DFT results

Calculations on BN (F-43m) with DFT-PBEsol yield a unit cell volume of 46.95 Å³, a number of formula units Z of 4 and a volume per atom of 5.869 Å³. Calculations on WRh (#123) with DFT (r2SCAN) yield a unit cell volume (2 atoms) of 29.39 Å³. Calculations on GeSiSe3 (#14) with rev-vdW-DF2 yield a unit cell volume (20 atoms) of 526.4 Å³. With DFT-PBEsol, we obtain for TiLi (#129) a unit cell volume (4 atoms) of 72.33 Å³ and a volume per atom of 18.08 Å³. With r2SCAN+rVV10, we obtain for Sr3Ge2As4 (#14) a unit cell volume of 977.4 Å³ and a number of formula units Z of 4. With DFT (r2SCAN), we obtain for Rb2ZnCl4 (#139) a unit cell volume of 396.9 Å³ and a number of atoms in the cell of 14. With hybrid DFT (HSE06), we obtain for Hg4OTe3 (#156) a unit cell volume (Z = 1) of 245.8 Å³. With DFT (r2SCAN), we obtain for MnNi3Ge2 (#194) a unit cell volume (12 atoms) of 148.6 Å³ and a volume per atom of 12.38 Å³.